First-principles data

ZnGePAs in Cc | GGA-PBEsol | conventional cell volume: 335.5 Å³ | number of atoms in the cell: 16
PbSn3 in P-4m2 | r2SCAN+rVV10 | conventional cell volume: 145.4 Å³ | number of atoms in the cell: 4 | volume per atom: 36.35 Å³
GaO (gallium monoxide) in P4_2/m | r2SCAN+rVV10 | conventional cell volume (8 atoms): 131.8 Å³
ScPtCuGa in F-43m | r2SCAN+D3(BJ)-ATM | conventional cell volume: 243.5 Å³ | number of formula units Z: 4
Y2Ag5Si2 in P4/mmm | HSE06 | conventional cell volume: 176.8 Å³ | number of formula units Z: 1
C16H9NO6 in Pc | r2SCAN+rVV10 | conventional cell volume (64 atoms): 625.3 Å³
Lu2HfN3 in P-3m1 | r²SCAN | conventional cell volume (6 atoms): 75.44 Å³
HfTa2W4 in P1 | r²SCAN | conventional cell volume (77 atoms): 1351 Å³
Ti3Sn in Pmmn | r²SCAN | conventional cell volume: 143.0 Å³ | number of formula units Z: 2
LiAlVF6 in P-31c | r2SCAN+U | conventional cell volume (18 atoms): 186.3 Å³
RhSi in P21/c | PBE+D3 | conventional cell volume (Z = 4): 103.3 Å³
K2MnVCl6 in R-3 | r2SCAN+U | conventional cell volume (hexagonal axes, Z = 3): 740.1 Å³ | volume per atom: 24.67 Å³
KNiOF2 in P4_2/mmc | r²SCAN | conventional cell volume: 122.7 Å³ | number of formula units Z: 2 | volume per atom: 12.27 Å³
LaH2I in R-3m | r2SCAN+rVV10 | conventional cell volume (hexagonal axes, Z = 6): 498.2 Å³ | volume per atom: 20.76 Å³
ScRh3C in Pm-3m | r²SCAN | conventional cell volume (Z = 1): 67.40 Å³ | volume per atom: 13.48 Å³
LiSn2As3 in Cc | r2SCAN+rVV10 | conventional cell volume (24 atoms): 634.3 Å³